First-principles data

According to r²SCAN, CAS2 (CaAl2Si2O8) in P-3c1 has a vibrational entropy (50 K) of 8 J/(mol K), a vibrational entropy (100 K) of 39 J/(mol K), a vibrational entropy (200 K) of 116 J/(mol K), a vibrational entropy (298 K) of 187 J/(mol K), a vibrational entropy (600 K) of 360 J/(mol K) and a vibrational entropy (1000 K) of 511 J/(mol K). In experiments on CaAl2Si2O8 (anorthite, P-1), the standard entropy is 48.4 cal/(mol K) (298 K).
According to r2SCAN+rVV10, ordered In0.75Al0.25Sb in I-42m has a vibrational entropy (50 K) of 15.0 J/(mol K), a vibrational entropy (100 K) of 34.6 J/(mol K), a vibrational entropy (200 K) of 63.0 J/(mol K), a vibrational entropy (298 K) of 81.6 J/(mol K), a vibrational entropy (600 K) of 115.6 J/(mol K) and a vibrational entropy (1000 K) of 140.8 J/(mol K).